Calculated properties

According to DFT (PBE), TaSi3C4 (space group Cm) (+1.5% biaxial strain in the (100) plane) has a DOS near E_F (about ±0.2 eV) of 0.194 states/eV per atom, an elastic strain energy of 4.192 meV atom⁻¹ and a half-trace of the in-plane stress tensor (compression negative) of 5.071 GPa.

At the DFT (PBE) level, hexagonal WC (space group P-6m2) (at 7.5 GPa) shows a DOS near E_F (about ±0.2 eV) of 0.142 states/eV per atom, a free-carrier plasma energy averaged over all directions of 3.343 eV, a free-carrier plasma energy in the ab plane of 3.381 eV, a Drude ħω_p (c-axis component) of 3.265 eV, a mean ρ_0 × λ over crystal directions of 24.70 10⁻¹⁶ Ω m² and a resistivity–mean free path product in the basal plane of 23.41 10⁻¹⁶ Ω m².